Computed values

According to r2SCAN meta-GGA, HfB2O5 (P2_1/c) has a formation energy of the most stable exchange antisite pair of 6.02 eV. According to r2SCAN meta-GGA, Sc3V2Si3 (P6_3/mcm) has a formation energy per atom of -0.72 eV/atom. According to HSE06 hybrid DFT, BiSnO2Br (I4mm) has a computed lowest direct bandgap of 2.51 eV. At the r2SCAN meta-GGA level, SrLaPd2In4 (Amm2) shows a compression modulus of 64 GPa. According to PBEsol + spin-orbit coupling, B2 TiOs has a phonon cutoff energy of 50 meV. At the PBE+U level, BaLuCr2O6 (P1) shows a formation energy per atom of -2.82 eV/atom. According to r2SCAN meta-GGA, Ti2NiP2 (P6_3/mmc) has an orbital-resolved DOS at E_F for Ti 3d (eV⁻¹ per Ti atom) of 0.63, an orbital-resolved DOS at E_F for Ni 3d (eV⁻¹ per Ni atom) of 0.16 and an orbital-resolved DOS at E_F for P 3p (eV⁻¹ per P atom) of 0.021. At the r²SCAN+rVV10 level, InTe2 (I4/m) shows a ρ_calc of 6.02 g/cc, an energy relative to the most stable decomposition products of 40 meV atom⁻¹ and an atomization energy per atom of 2.87 eV/atom. According to r2SCAN meta-GGA, LaPtAl (Pnma) has a hyperbolic bandwidth of 0.00 eV and a ⟨ε_2^inter⟩ (800–2500 nm) of 45. According to HSE06 hybrid DFT, the (010) surface of TaNbMoP3 (Amm2) (4.9 Å film) has a computed energy band gap of 0.00 eV. At the r²SCAN+rVV10 shifted to the HSE06 gap level, ordered CaAs0.5P0.5 (P-6m2) shows a refractive index at 589 nm (E ⊥ c) of 2.79 and a refractive index along the c axis at 589 nm of 5.00. At the r2SCAN meta-GGA level, CaMgPd2Al2 (P-3m1) shows an unscreened Drude plasma frequency ħω_p of 6.20 eV, a lowest of the three principal unscreened plasma energies of 4.39 eV, a lowest-energy plasmon of 2.68 eV, a photon-energy span of the clear window above the plasmon of 0.00 eV, a −ε′/ε″ (633 nm) of 1.1 and a solar absorptance of an opaque sample of 28 %. According to r²SCAN+rVV10, Ba2AsI (R-3m) has a volume of 41.2 A^3/atom. At the r²SCAN with HSE06 band edges level, Pb on Tl's site in TlTaS3 (Pnma) shows an E_c − ε(+1/0) of 0.00 eV. According to r²SCAN+rVV10, the rhombohedral perovskite-structured LaAlO3(10−10)–Rh(111) interface has an interlayer distance at the interface of 1.75 Å. At the r2SCAN meta-GGA level, ordered Ta0.5Nb1.5Ru (Cmmm) shows a size of the Ru NMR quadrupolar coupling C_Q of 49.2 MHz and a frequency of the uppermost Ru NQR line of 14.7 MHz. According to r2SCAN meta-GGA, Mg2PtIn (P4/mmm) has a density of states at the Fermi level with spin-orbit coupling of 0.26 per eV per atom. At the PBEsol+DMFT level, RuB (I41md) shows a largest screened d-shell local moment in the paramagnetic phase of 0.076 Bohr magnetons, a max. instantaneous d moment of 1.513 Bohr magnetons and a quasiparticle mass enhancement 1/Z of 1.153. At the PET-MAD-S 1.6 (machine-learned potential) level, Sr2LiAgP2 (Pmm2) shows a volume of 23.0 A^3/atom. According to r2SCAN meta-GGA, ordered Al0.75Ga0.25P0.5As0.5 (Amm2) (+1.6% uniaxial strain along [100]) has an elastic strain energy of 2.174 meV atom⁻¹ and a longitudinal stress in uniaxial tension (+) or compression (−) of 1.999 GPa. According to r2SCAN meta-GGA, Ca4OCl6 (P6_3mc) has a refractive index for light polarized perpendicular to the c axis of 1.755 and a refractive index n_c (E ∥ c) of 1.765. According to r²SCAN shifted to the HSE06 gap, Lu3B5O12 (Pmna) has a RI at 589 nm (along a) of 1.85, an index of refraction for b-polarized light (589 nm) of 1.84 and a refractive index along the c axis at 589 nm of 1.81. According to RPBE, a (211)-oriented surface of CeFeB4 (Pbam) has an E_ads(N) from RPBE of -1.81 eV. According to r2SCAN meta-GGA, AcAsO (Cmcm) has a CIELAB lightness L* of 48, a CIE 1976 a* coordinate of 22, a b* of -11 and a metric chroma C*_ab of 25. At the DFT (PBEsol) level, InB3P4 (R3m) (at 10 GPa) shows a volume of 13.1 A^3/atom. At the r²SCAN+D3(BJ)+SOC level, a (10-10)-oriented surface of Y4PdAg2Ga (R-3m) (5.8 Å film) shows a work function of 3.27 eV. According to r²SCAN+rVV10, Sr3Te2Se (P-3m1) has a m_n* parallel to the (001) plane of 0.37 m_0 and a c-axis electron effective mass of 0.38 m_0. At the r2SCAN meta-GGA level, CaPtGeSi (Cmcm) shows a hyperbolic bandwidth of 0.00 eV and a ⟨ε_2^inter⟩ (800–2500 nm) of 22. According to r²SCAN+rVV10, BeThN2 (R-3m) has a net magnetic moment μ of 0.00 μ_B/atom. At the r²SCAN+rVV10 level, AgSnBr3 (P2_1/m) shows a volume of 28.9 A^3/atom. At the HSE06 hybrid DFT level, RbNaZnSe2 (C2/c) shows a computed energy band gap of 2.82 eV. At the MACE-MPA-0 (machine-learned potential) level, Cu3AgCl4 (I-42m) shows a compression modulus of 38 GPa.